Within r2SCAN, NbMn4Al8 (#139) is found to have a ρ of 4.64 g/cm^3, a formation energy ΔEcp relative to the most competing phases of 112 meV per atom, an energy of cohesion of 3.95 eV atom⁻¹ and a total DOS at the Fermi energy of 0.55 per eV per atom.

Ba2AlNbO6 (P63mc) was studied in r2SCAN, where its ρ equals 6.02 g/cm^3, its formation energy ΔEcp relative to the most competing phases equals 41 meV per atom and its energy of cohesion equals 6.31 eV atom⁻¹.

Within r2SCAN, antiperovskite Sc3InN (Pm-3m) (-3.6% uniaxial strain along [110]) is found to have a ρ of 5.067 g/cm^3, an avg. NN distance rNN of 2.373 angstrom, a shortest Sc nearest-neighbour distance of 2.195 angstrom, a d_max from Sc to its first coordination shell of 2.244 angstrom and an average strain perpendicular to the loading direction of 0.704 %.

Within PBEsol, HfTi2Mo (F-43m) is found to have a ρ of 8.99 g/cm^3, a formation energy ΔEcp relative to the most competing phases of 123 meV per atom and a total DOS at the Fermi energy of 1.91 per eV per atom.